Computed values

At the DFT (PBE) level, Pd3AgCoIn (P3m1) shows a cell volume of 96.33 Å³ and a number of atoms in the cell of 6.

At the r2SCAN+U+rVV10 level, the rubidium sodium vanadium chloride Rb$_3$NaV$_2$Cl$_9$ (C2/m) shows a cell volume of 757.2 Å³, a number of formula units Z of 2 and a volume per atom of 25.24 Å³.

At the r2SCAN meta-GGA level, the uranium vanadium oxide UV$_2$O$_6$ (P$\bar{3}$1m) shows a cell volume of 103.2 Å³ and a number of atoms in the cell of 9.

At the optB86b-vdW level, ClI$_2$Y$_2$ (C2/m) shows a cell volume of 669.6 Å³ and a number of atoms in the cell of 20.

According to r2SCAN+rVV10, BeHCl (C2221) has a cell volume (12 atoms) of 161.0 Å³.

According to r2SCAN meta-GGA, the silver bismuth bromide Ag$_3$Bi$_5$Br$_{12}$ (R3) has a cell volume (hexagonal axes, 60 atoms) of 2163 Å³ and a volume per atom of 36.05 Å³.

At the DFT (PBEsol) level, the lead selenide Pb$_2$Se$_3$ (C2/c) shows a cell volume (20 atoms) of 538.2 Å³.

At the vdW-DF3-opt2 level, niobium diboride (I4$_1$/amd) shows a cell volume (Z = 4) of 110.6 Å³.

According to r2SCAN meta-GGA, InAl2BSb4 (P3m1) has a cell volume (Z = 1) of 224.7 Å³.

At the r2SCAN meta-GGA level, the lithium hafnium fluoride LiHfF$_5$ (C2/c) shows a cell volume (Z = 4) of 414.7 Å³.

At the DFT (PBEsol) level, Ge$_3$Ni$_3$RuSi (Pm) shows a cell volume of 105.5 Å³ and a number of atoms in the cell of 8.

According to DFT-LDA, ordered Nb$_3$Al$_{0.5}$Ga$_{0.5}$ (Pm$\bar{3}$) has a cell volume of 132.1 Å³ and a number of atoms in the cell of 8.

According to DFT-LDA, the potassium lutetium yttrium oxide K$_2$LuYO$_4$ (P2/m) has a cell volume of 118.1 Å³ and a number of formula units Z of 1.

According to HSEsol, the Pt-Ag compound Pt$_3$Ag (C2/m) has a cell volume (Z = 2) of 121.2 Å³.

According to r2SCAN meta-GGA, CoZnB (Pnma) has a cell volume (12 atoms) of 115.3 Å³.

At the DFT (PBE) level, ordered In$_{0.5}$Al$_{0.5}$ (Pm$\bar{3}$m) shows a cell volume (2 atoms) of 45.26 Å³.

At the LAK level, BaAl2Hf2O8 (P-3) shows a cell volume (Z = 1) of 230.7 Å³.

According to r2SCAN meta-GGA, Cs3PdF5 (P4/mbm) has a cell volume of 412.4 Å³, a number of formula units Z of 2 and a volume per atom of 22.91 Å³.

At the PET-OMat-S (machine-learned potential) level, the Ti-Ir-Zn compound Ti$_4$IrZn (P4/mmm) shows a cell volume (6 atoms) of 95.59 Å³.

According to HSE06+D3(BJ), Hf5C (R-3m) has a cell volume (hexagonal axes, Z = 3) of 341.2 Å³ and a volume per atom of 18.96 Å³.

At the GAM level, ordered InSe$_{0.5}$S$_{0.5}$ (R3m) (remark: doubtful: it relaxed to a cell whose proportions differ from the given one's by over 8%) shows a cell volume (hexagonal axes) of 352.8 Å³ and a number of atoms in the cell of 12.

According to DFT (PBE), Al2AsSb (P-4m2) has a cell volume (4 atoms) of 107.5 Å³ and a volume per atom of 26.88 Å³.

According to DFT (PBE), platinum monogermanide (P2$_1$3) has a cell volume of 134.5 Å³ and a number of atoms in the cell of 8.

According to r2SCAN+rVV10, F$_8$GeSn (Amm2) has a cell volume of 253.2 Å³, a number of formula units Z of 2 and a volume per atom of 12.66 Å³.

According to r2SCAN meta-GGA, the Mg-Au compound Mg$_2$Au$_9$ (C2/m) has a cell volume of 381.9 Å³, a number of formula units Z of 2 and a volume per atom of 17.36 Å³.

According to HSE06 hybrid DFT, the Fe-Al compound Fe$_5$Al$_2$ (R$\bar{3}$m) (remark: doubtful) has a cell volume (hexagonal axes, 21 atoms) of 269.8 Å³.

At the HSE06+D3 level, Hg2InGaAl2S8 (P-4) shows a cell volume of 311.9 Å³ and a number of atoms in the cell of 14.

According to r2SCAN+rVV10, the barium phosphide Ba$_5$P$_3$ (Pnma) has a cell volume (32 atoms) of 1118 Å³.

At the PET-OMat-S (machine-learned potential) level, the Sc-Ir-Pt compound Sc$_5$IrPt$_4$ (P4/mmm) shows a cell volume (10 atoms) of 178.2 Å³.

According to MS-PBEl, the Au-Pd-In compound Au$_3$Pd$_2$In (P$\bar{6}$m2) has a cell volume (6 atoms) of 101.8 Å³.

According to r2SCAN meta-GGA, Zr3O (P6322) has a cell volume (8 atoms) of 143.7 Å³ and a volume per atom of 17.96 Å³.

At the r2SCAN+rVV10 level, uranyl metavanadate (C2/m) shows a cell volume (Z = 8) of 1124 Å³.